Computed values

We ran r2SCAN+rVV10 on copper telluride (CuTe) (space group P3̄m1, No. 164) and found that its visible light transmittance of a 10 nm film is 71 %, its width of the hyperbolic frequency range is 0.55 eV and its mean imaginary part of the interband dielectric function from 800 to 2500 nm is 18.
We ran r2SCAN on half-Heusler ZrCoSb (space group F4̄3m, No. 216) (temp. 600 K) and found that its frequency at which the normalised accumulated lattice thermal conductivity for 100 nm crystallites reaches 50% is 125 cm⁻¹ and its frequency at which the normalised accumulated lattice thermal conductivity for 100 nm crystallites reaches 90% is 192 cm⁻¹.
We ran DD-r2SCANH on strontium cadmium oxide (SrCd₂O₃) (space group Immm, No. 71) and found that its calculated direct band gap is 2.723 eV.
We ran r2SCAN+rVV10 on thallium americium selenide (Tl₉AmSe₆) (space group I4/m, No. 87) and found that its highest spin moment in any atom-centred sphere is 6.01 μB.
When CdI2-type VTe₂ is calculated with LDA, the mean density of states in a window of roughly ±0.4 eV centred on EF is 0.946 states/eV per atom, the electron spin polarization in an energy window around EF is 30.54 % and the maximum spin magnetic moment on a single atom is 0.822 μB.
When ScTiAl (space group P63/mmc) is calculated with r2SCAN, the imaginary dielectric function ε2 (interband only) at 3 eV is 12 and the imaginary dielectric function ε2 (interband only) at 5 eV is 4.9.
We ran r2SCAN on the La-Y-Mg compound La₂YMg₂ (space group Cmmm, No. 65) and found that its DOS at the Fermi level is 0.84 per eV per atom.
We ran r2SCAN+rVV10 on C₁₉H₁₇NS (space group P1̄, No. 2) and found that its minimum H–N interatomic distance is 1.01 angstrom, its minimum C–H interatomic distance is 1.08 angstrom, its NN C–C separation is 1.39 angstrom and its minimum N–S interatomic distance is 1.69 angstrom.
We ran r2SCAN with HSE06 band edges on a substitutional Zr impurity at the La site in La2 O7 Si2 (space group C2/m, No. 12) (at the defect's most favorable μ limit) (remark: further charges may be stable) and found that its formation energy with the Fermi level at midgap is -0.47 eV.
We ran r2SCAN on iron nickel germanide (Fe₄NiGe₂) (space group R3̄m, No. 166) and found that its colour parameter L* is 78, its CIELAB a* is -2, its CIELAB b* is 3 and its C* (CIELAB color) is 4.
When a substitutional La impurity at the Ba site in barium yttrium silver selenide (BaYAgSe₃) (space group Cmcm, No. 63) (at the defect's most favorable μ limit) is calculated with r2SCAN+rVV10 with HSE06 band edges, the defect formation energy ΔHD,q (q = +1, EF = EV) is -0.35 eV and the defect formation energy ΔHD,q (q = 0, EF = EV) is 1.68 eV.
We ran r2SCAN+rVV10 on C₅H₄O₂N₂ (space group P2₁/m, No. 11) and found that its energy spacing of the two uppermost valence bands is 0.00 eV.
We ran r2SCAN on the Zr-Ti-Sn compound ZrTi₂Sn (space group Cmcm, No. 63) and found that its principal component of the electric field gradient at the zirconium site is -2.95 ×10²¹ V/m², its electric field gradient asymmetry η at the zirconium nucleus is 0.04, its absolute value of eQV_zz/h at the zirconium nucleus is 12.5 MHz, its highest zero-field quadrupole resonance frequency of the Zr nuclei is 3.76 MHz, its principal component of the electric field gradient at the tin site is -1.01 ×10²¹ V/m² and its electric field gradient asymmetry η at the tin nucleus is 0.11.
We ran r2SCAN+SOC on mobile electrons in As3 Be2 P1 Sn2 (space group C2, No. 5) (remark: The undoped crystal's own electrons and holes change the coefficient by 10 μV/K or more up to 10¹⁸ per cm³ at 900 K, and the second set's often at heavier doping and lower temperature too. Those values hang on the gap, and on giving electrons and holes the same relaxation time. r2SCAN usually makes a gap too narrow. HSE06 gives these bands a gap of 1.26 eV) and found that its thermoelectric power at 900 K and a carrier density of 1e+18 cm⁻³ is -564 uV/K, its thermoelectric power at 900 K and a carrier density of 1e+19 cm⁻³ is -430 uV/K, its thermoelectric power at 900 K and a carrier density of 1e+20 cm⁻³ is -248 uV/K and its thermoelectric power at 900 K and a carrier density of 1e+21 cm⁻³ is -132 uV/K.
When the Sr-Mg-Au-Zn compound SrMgAu₂Zn₂ (space group P3̄m1, No. 164) is calculated with r2SCAN, the intraband plasma frequency is 5.97 eV, the √⟨v_F²⟩ is 8.78 ×10⁵ m/s, the ρ·λ is 12.9 ×10⁻¹⁶ Ω m², the plasma frequency along the direction where it is lowest is 3.85 eV, the highest plasma frequency ωp in any direction is 6.78 eV and the ρ0λ along the best axis is 10.3 ×10⁻¹⁶ Ω m².
When the Ca-Y-In compound CaY₃In₄ (space group R3̄m, No. 166) is calculated with r2SCAN, the shear modulus is 25.5 GPa, the elastic modulus (E) is 66.3 GPa, the Poisson's ratio is 0.30, the theoretical density is 5.93 g/cm3, the incompressibility K is 55.6 GPa and the universal elastic anisotropy (AU) is 4.0.
We ran HSE06+SOC on electrons in CsLiN2H4S2O6 (space group P-1) and found that its highest power factor normalised by the relaxation time at room temperature is 3.0 ×10¹⁰ W/(m K² s), its highest power factor normalised by the relaxation time at 600 K is 8.4 ×10¹⁰ W/(m K² s) and its highest power factor normalised by the relaxation time at 900 K is 15 ×10¹⁰ W/(m K² s).
When melt-quenched amorphous Si₀.₆₆C₀.₂₆H₀.₀₈ (2.214 g/cm3) is calculated with r2SCAN with HSE06's shift (remark: a learned potential made the glass; this method failed a lab check: refractive index), the index of refraction at 633 nm is 3.516.
When ordered TiGe₀.₁₂₅Si₀.₈₇₅ (space group P1̄, No. 2) is calculated with r2SCAN, the calculated band gap is 0.00 eV.
When the Sr-Ag-Al compound Sr₃Ag₄Al₂ (space group C2/m, No. 12) is calculated with r2SCAN, the shear modulus is 16.4 GPa, the elastic modulus (E) is 43.4 GPa, the Poisson's ratio is 0.32, the theoretical density is 5.30 g/cm3, the incompressibility K is 40.5 GPa and the universal elastic anisotropy (AU) is 0.89.
We ran r2SCAN on MnFe3Ga2 (space group C2/c) and found that its mean atomic volume is 12.6 A^3/atom.
We ran r2SCAN on platinum rhodium oxide (PtRhO₄) (space group P2/m, No. 10) and found that its bulk modulus B is 230 GPa.
When N vacancy in GaAl3N4 (space group P-43m) is calculated with r2SCAN with HSE06 band edges, the number of singly occupied orbitals in the +3 charge state is 0.00, the number of singly occupied orbitals in the +2 charge state is 1, the number of singly occupied orbitals in the +1 charge state is 0.00, the number of singly occupied orbitals in the 0 charge state is 1 and the number of singly occupied orbitals in the -1 charge state is 0.00.
We ran r2SCAN+SOC on the Hf-Co-Ni compound Hf₃Co₇Ni₂ (space group R3̄m, No. 166) and found that its orbital moment per Ni atom (M ∥ c) is 0.014 μB and its Ni orbital magnetic moment (spin quantization axis along a) is 0.002 μB.
We ran r2SCAN with HSE06 band edges on a native Sn interstitial in beta-SnB₄O₇ (at the defect's most favorable μ limit) (remark: further charges may be stable) and found that its defect formation energy ΔHD,q (q = +2, EF = EV) is 2.30 eV, its defect formation energy ΔHD,q (q = +1, EF = EV) is 5.38 eV and its defect formation energy ΔHD,q (q = 0, EF = EV) is 8.48 eV.
We ran r2SCAN+rVV10 shifted to the HSE06 gap on beryllium indium chloride (BeIn₂Cl₄) (space group I4̄2m, No. 121) and found that its ideal solar cell efficiency η (thickness L = 0.5 μm, direct absorption) is 18.1 %.
When a random alloy of La0.75Y0.25VO4 (space group I41/amd) is calculated with r2SCAN, the mean nearest-neighbour La–O distance is 2.50 angstrom and the mean nearest-neighbour Y–O distance is 2.40 angstrom.
When ordered La₄Sb₁.₅P₁.₅ (space group C2, No. 5) is calculated with r2SCAN+rVV10, the partial DOS of La 5d states at EF per eV and La atom is 1.16, the partial DOS of La 4f states at EF per eV and La atom is 0.11, the partial DOS of Sb 5s states at EF per eV and Sb atom is 0.008, the partial DOS of Sb 5p states at EF per eV and Sb atom is 0.14 and the partial DOS of P 3p states at EF per eV and P atom is 0.12.
When the Si(111)–HfSi₂ interface is calculated with r2SCAN with HSE06 band edges, the barrier height ΦBn is 0.472 eV and the barrier height ΦBp is 0.647 eV. Experiment gives HfSi2 on Si a Schottky barrier for electrons of 0.53 eV (n-type, highest reported value).
We ran r2SCAN on Ca8Pd3Ag2 (space group Cmmm) and found that its volume-normalized absorption cross section of a small nanosphere in water (400–700 nm) is 52 μm²/μm³ and its volume-normalized absorption cross section of a small nanosphere in water (700–1350 nm) is 4.9 μm²/μm³.
We ran DD-r2SCANH on MgSO4 (space group Pmn21) and found that its calculated band gap is 10.39 eV.
When SnAu2F8 (space group P-1) is calculated with rVV10, the G_VRH is 11.24 GPa, the Young's modulus (Voigt–Reuss–Hill average) is 29.97 GPa and the Poisson's ratio (Hill) is 0.333.